compound; symmetry; method; cell volume per atom [Å^3/atom]
ErCu2Si2; I4/mmm; r2SCAN; 15.3